DFT results

KPaTe2 [R-3m] by r²SCAN+rVV10 -> average Bader volume per K atom 21.9 Å³, average Bader volume per Pa atom 24.9 Å³, average Bader volume per Te atom 47.0 Å³
Re2CaSr3N6 [P-3m1, No. 164] by HSE06 -> calculated Eg^dir 2.82 eV, calculated band gap including spin-orbit coupling 2.75 eV, calculated minimum direct band gap with spin-orbit coupling 2.75 eV
Zn4AgPt3Sr2 [P-4m2, No. 115] by r²SCAN -> volume-normalised absorption cross-section of a small spherical particle in water over 400–700 nm 23 μm²/μm³, volume-normalised absorption cross-section of a small spherical particle in water over 700–1350 nm 5.1 μm²/μm³
HgPb2Se2Cl2 [C2/m, No. 12] by SevenNet-l3i5 (machine-learned potential) -> volume 34.7 Å³ per atom
TiZr3Pb4O12 [Pm, No. 6] by r²SCAN (remark: signs depend on the cell's orientation) -> piezoelectric strain tensor component d11 -78.7 pC/N, piezoelectric strain tensor component d12 15.1 pC/N, piezoelectric strain tensor component d13 51.6 pC/N, piezoelectric strain tensor component d15 7.0 pC/N, piezoelectric strain tensor component d24 73.7 pC/N, piezoelectric strain tensor component d26 -55.3 pC/N
BiAg3Se4 [C2/m, No. 12] by r²SCAN -> volume 23.3 Å³ per atom
LuSe2 [Immm, No. 71] by vdW-DF-cx -> magnetic moment per atom 0.00 μ_B/atom
AlVSc2O6 [R3, No. 146], manganese-on-vanadium substitution (Mn_V), substituted fraction x = 1/4 by r²SCAN -> unit-cell parameter a 5.134 angstrom, cell parameter along the c axis 13.63 angstrom, mean distance between the dopant and its 6 nearest neighbours 2.119 angstrom, relative change in volume per atom 0.560 %
ZnMgSe2 [Pmn21, No. 31], aluminum-on-magnesium substitution (Al_Mg) by r²SCAN+rVV10 with HSE06 band edges -> E(+1/0) - E_VBM 2.94 eV, E_CBM - E(+1/0) 0.04 eV
SnTiZrO6 [P42nm, No. 102] by r²SCAN shifted to the HSE06 gap -> E_onset (direct absorption, α = 1/μm) 4.47 eV, calculated onset energy in excess of the band gap Eg 0.77 eV, E_onset (direct absorption, α = 10/μm) 4.86 eV, optical absorption coefficient for vertical transitions at a wavelength of 589 nm 0.00 per μm, ideal solar cell efficiency η (thickness L = 0.5 μm, direct absorption) 0.0 %
Zn2YCaGe2 [P-3m1, No. 164] by PBEsol -> bulk elastic modulus 67 GPa
TiSn3Se8 [P2/m], +3.6% uniaxial strain along [100] by LDA (VWN) -> DOS within ~0.4 eV of EF 0.313 states/eV per atom
Al2In2N3Sb [Pm, No. 6], silicon-on-nitrogen substitution (Si_N) (site 3 of 6), substituted fraction x = 1/12 by PBEsol -> DOS within ~0.4 eV of EF 0.134 states/eV per atom
Al4Y5La [P4/mmm, No. 123] by r²SCAN -> nearest-neighbour Y–Al distance 3.11 angstrom, La–La nearest-neighbor distance 3.59 angstrom
film of Ba2Ga2O5 on 4H-SiC by dielectric-dependent PBE0 (remark: a learned potential made the glass) -> calculated band-gap energy of the gate insulator 5.118 eV
FeTaP2 [Pnma, No. 62] by r²SCAN -> local magnetic moment on Fe 2.00 μB
MoI3 [P63/mcm], at 300 K by r²SCAN+U+rVV10 -> 50% thermal conductivity accumulation frequency at 100 nm grain size 38 1/cm, 90% thermal conductivity accumulation frequency at 100 nm grain size 134 1/cm
Mn2K2STeSe [Cm, No. 8] by r²SCAN -> harmonic mean of the directional hole effective masses 0.518 mₑ, largest local magnetic moment (spin contribution) 4.286 μB
Ni2LaP2 [I4/mmm, No. 139] by r²SCAN -> proportion of the positive part of the thermal expansion coefficient α at room temperature cancelled by phonons with Grüneisen parameter γ < 0, from the r2SCAN functional 11 %, fully quasi-harmonic mean linear thermal expansivity at room temperature computed with r2SCAN 8.5 ppm/°C
SiBGeOx glass (Si:B:Ge = 51:32:17) by r²SCAN with HSE06's shift (remark: a learned potential made the glass) -> calculated Tauc-plot optical bandgap 6.482 eV, n at 633 nm 1.488
MoZrS4 [R3m, No. 160] by rVV10 -> volume 20.4 Å³ per atom
HfSiO glass (atomic ratio Hf:Si:O = 16.7:16.7:66.7), iron-on-hafnium substitution (Fe_Hf) by HSE06 (remark: this method missed its lab check; a learned potential made the glass) -> standard deviation of the site distribution of vertical levels for the +1 to 0 transition, referenced to the valence band top 0.81 eV, standard deviation of the site distribution of vertical levels for the 0 to -1 transition, referenced to the valence band top 0.37 eV, standard deviation of the site distribution of vertical levels for the -1 to -2 transition, referenced to the valence band top 0.36 eV, standard deviation of the site distribution of vertical levels for the -2 to -1 transition, referenced to the valence band top 0.68 eV, standard deviation of the site distribution of vertical levels for the -3 to -2 transition, referenced to the valence band top 0.70 eV
SnAu6Sr2 [Fm-3m, No. 225] by r²SCAN -> bulk elastic modulus 73 GPa
Co2Ti [I41/amd, No. 141] by PBEsol -> DOS within ~0.4 eV of EF 1.112 states/eV per atom, electron spin polarization in an energy window around EF -5.82 %, largest local magnetic moment (spin contribution) 0.106 μB